Computed values

When Cs2KNbSn5 (Cmcm) is calculated with r2SCAN, the mass density is 4.54 g/cm³, the energy above the lowest-energy combination of other phases is 99 meV/atom, the crystal binding energy relative to isolated atoms is 2.99 eV atom⁻¹ and the DOS(EF) is 0.37 per eV per atom.
We ran PBE on Ca₃BiCl₃ (Pm-3m) and found that its mass density is 3.28 g/cm³, its energy above the lowest-energy combination of other phases is 71 meV/atom and its crystal binding energy relative to isolated atoms is 3.60 eV atom⁻¹.
When LuAcWO₆ (P-6c2) is calculated with r2SCAN, the mass density is 8.27 g/cm³ and the crystal binding energy relative to isolated atoms is 6.87 eV atom⁻¹.
We ran r2SCAN+rVV10 on Ba₂PbO₃ (P-1) and found that its mass density is 7.31 g/cm³, its energy above the lowest-energy combination of other phases is 21 meV/atom and its crystal binding energy relative to isolated atoms is 5.03 eV atom⁻¹.
When BaMgAsH (P63mc) is calculated with r2SCAN, the mass density is 4.04 g/cm³ and the crystal binding energy relative to isolated atoms is 3.21 eV atom⁻¹.
We ran r2SCAN on AgFe₃O₆ (R3) and found that its mass density is 5.95 g/cm³, its energy above the lowest-energy combination of other phases is 100 meV/atom and its crystal binding energy relative to isolated atoms is 4.60 eV atom⁻¹.
We ran r2SCAN+rVV10 on Li₂IBr (R-3m) and found that its mass density is 3.91 g/cm³, its energy above the lowest-energy combination of other phases is 20 meV/atom and its crystal binding energy relative to isolated atoms is 3.07 eV atom⁻¹.
We ran r2SCAN+D4 on GeB₂O₃F₂ (P31m) and found that its mass density is 3.86 g/cm³ and its energy above the lowest-energy combination of other phases is -17 meV/atom.
We ran r2SCAN on NaBF₄ (I-42m) and found that its mass density is 2.64 g/cm³, its energy above the lowest-energy combination of other phases is 7 meV/atom and its crystal binding energy relative to isolated atoms is 4.97 eV atom⁻¹. Experiment gives NaBF4 (Cmcm) a density of 2.47 g/cm³ (293.15 K).
We ran r2SCAN on Sr₂Ru₃O₁₀ (C2/m) and found that its mass density is 5.48 g/cm³, its energy above the lowest-energy combination of other phases is 76 meV/atom and its crystal binding energy relative to isolated atoms is 5.04 eV atom⁻¹.
When LuRuCdH₆ (R3m) is calculated with PBEsol, the mass density is 8.32 g/cm³ and the DOS(EF) is 0.23 per eV per atom.
When TmScPt (I4/mmm) is calculated with r2SCAN, the mass density is 10.22 g/cm³ and the DOS(EF) is 1.184 per eV per atom.
When Lu2Se3 (R-3c) is calculated with optB86b-vdW, the mass density is 7.26 g/cm³.
When ZnGeO₃ (R3m) is calculated with r2SCAN, the mass density is 5.93 g/cm³, the energy above the lowest-energy combination of other phases is 210 meV/atom and the crystal binding energy relative to isolated atoms is 4.34 eV atom⁻¹.
We ran r2SCAN on Ba3CaNb2O9 (P-3m1) and found that its mass density is 5.87 g/cm³, its energy above the lowest-energy combination of other phases is -57 meV/atom and its crystal binding energy relative to isolated atoms is 6.36 eV atom⁻¹.
We ran r2SCAN+U on Mn3TeO6 (R-3) and found that its mass density is 5.28 g/cm³. Experiment gives it a density of 5.19 g/cm³ (Mg3TeO6 type, pycnometry).